At the harmonic phonons in HSE06 (as a correction to r2SCAN's) level, phenakite (Be$_{2}$SiO$_{4}$) shows a lowest zone-center optical phonon frequency (HSE06, imaginary shown as negative) of 161 cm⁻¹, an ω$_{max}$(Γ) (HSE06, no LO-TO splitting) of 1037 cm⁻¹, a HSE06-calculated lowest vibrational frequency among modes that double the unit cell (negative for an unstable mode) of 103 cm⁻¹, a HSE06 most negative phonon frequency (0 if no imaginary modes) of 0 cm⁻¹, a maximum phonon frequency (HSE06) of 1125 cm⁻¹ and a mean phonon wavenumber at the HSE06 level of 600 cm⁻¹.